Simulation summary

We ran LDA on tetragonal GeBi2Te4 [#119] and found that its unit cell volume (14 atoms) is 444.5 Å³.
We ran r2SCAN on K2ZnO2 [Ibam] and found that its conventional cell volume (20 atoms) is 333.8 Å³.
When orthorhombic IrCo5Cr2 [#38] is calculated with r2SCAN, the volume of the conventional unit cell (16 atoms) is 187.0 Å³.
We ran SOGGA on tetragonal Sn2Au5Ag [#139] and found that its conventional cell volume (16 atoms) is 289.9 Å³.
We ran PBEsol on rhombohedral NiPd2Co [#160] and found that its volume of the conventional unit cell (hexagonal axes, 24 atoms) is 305.4 Å³.
When tetragonal Ru2SrGe2 [#139] is calculated with r2SCAN, the volume of the unit cell is 192.7 Å³ and the number of atoms in the cell is 10.
When tetragonal FeMgY2 [#123] is calculated with r2SCAN, the volume of the conventional unit cell (Z = 1) is 98.44 Å³.
When trigonal Cd2SrSb2 [#164] is calculated with PBE, the cell volume V (5 atoms) is 159.6 Å³.
We ran r2SCAN+rVV10 on Cs3Sn3Bi [P63] and found that its unit cell volume is 759.4 Å³ and its number of atoms in the cell is 14.
We ran vdW-DF-C09 on orthorhombic FeSc3Y3Sb2 [#38] and found that its volume of the conventional unit cell is 423.3 Å³, its number of atoms in the cell is 18 and its volume per atom is 23.52 Å³.
When monoclinic K4Cs [#12] is calculated with PET-OMAD-S (machine-learned potential), the volume of the conventional unit cell is 767.6 Å³ and the number of formula units Z is 2.
When corundum-type chromium sesquioxide is calculated with SevenNet-l3i5 (machine-learned potential), the cell volume (hexagonal axes, Z = 6) is 308.4 Å³ and the volume per atom is 10.28 Å³.
We ran PBEsol on cubic MnAgRb2F6 [#225] and found that its unit cell volume is 630.6 Å³ and its number of formula units Z is 4.
We ran LDA on L10 NiCo [#123] and found that its cell volume V is 20.04 Å³, its number of formula units Z is 1 and its volume per atom is 10.02 Å³.
When trigonal AlGaInAs3 [#156] is calculated with PBEsol, the cell volume V is 147.7 Å³ and the number of atoms in the cell is 6.
When cubic actinium oxyfluoride [#216] is calculated with r2SCAN, the volume of the unit cell (12 atoms) is 210.8 Å³.
We ran PBE on cubic double perovskite TaBiBa2O6 and found that its cell volume (Z = 4) is 650.9 Å³.
When monoclinic Fe2Y2Ge2C [#12] is calculated with r2SCAN, the unit cell volume (Z = 2) is 232.4 Å³.
When C8H13NO3 [P-1] is calculated with r2SCAN+rVV10, the unit cell volume (Z = 2) is 402.0 Å³ and the volume per atom is 8.040 Å³.
We ran r2SCAN+rVV10 on WTe2 [C2/m] and found that its conventional cell volume is 316.7 Å³, its number of formula units Z is 4 and its volume per atom is 26.39 Å³.
When rhombohedral Ga2CaSb2 [#166] is calculated with PBE, the unit cell volume (hexagonal axes, Z = 3) is 432.1 Å³.
We ran PET-OMat-S (machine-learned potential) on monoclinic ordered Hf0.5Ti0.5O2 [#8] and found that its unit cell volume (24 atoms) is 325.0 Å³.
We ran PBEsol on tetragonal ordered Ta1.25Nb0.75MnIn [#107] and found that its unit cell volume is 530.9 Å³, its number of atoms in the cell is 32 and its volume per atom is 16.59 Å³.
When tetragonal ScHF2 [#123] is calculated with LDA, the volume of the conventional unit cell is 60.68 Å³ and the number of formula units Z is 1.